[DFT (r2SCAN)] Ga₃AlNSb₃ [Pmm2, orthorhombic]: unit cell volume = 185.5 Å³, number of atoms in the cell = 8
[WC] ordered Sr₀.₂₅Ca₀.₇₅O [Pm3̄m, cubic]: unit cell volume (8 atoms) = 116.2 Å³, volume per atom = 14.53 Å³
[DFT-PBEsol] AlTaO4 [Cmmm]: unit cell volume (Z = 2) = 124.2 Å³
[LAK] GeSnO3 [Pm-3m]: unit cell volume (Z = 1) = 66.56 Å³
[DFT (r2SCAN)] RbKTl2Br2Cl2 [P2/m]: unit cell volume = 288.4 Å³, number of formula units Z = 1
[DFT-PBE] defect chalcopyrite HgGa₂Se₄: unit cell volume = 379.3 Å³, number of formula units Z = 2, volume per atom = 27.09 Å³
[PBEsol+D3(BJ)] CsInCdCl6 [P312]: unit cell volume (Z = 1) = 283.6 Å³
[DFT (r2SCAN)] hP16-WB3 [P63/mmc]: unit cell volume = 146.4 Å³, number of atoms in the cell = 16, volume per atom = 9.150 Å³